ThPbF₈ (P-1, #2) by r2SCAN => unit-cell volume (Z = 2) 284.4 Å³, volume per atom 14.22 Å³
SrTa2O6 (P4/mmm) by HSE06 => unit cell volume 122.8 Å³, number of formula units Z 1, volume per atom 13.65 Å³
Sr2HfSnO6 (C2/m) by PBEsol => cell volume V (Z = 2) 267.2 Å³
TiPt2Se6 (P-3m1) by PBE+D3(BJ) => unit cell volume 184.4 Å³, number of atoms in the cell 9